With r2SCAN, we obtain for RuK$_{6}$F$_{12}$ (R$\bar{3}$) an energy of formation of -2.5 eV/atom.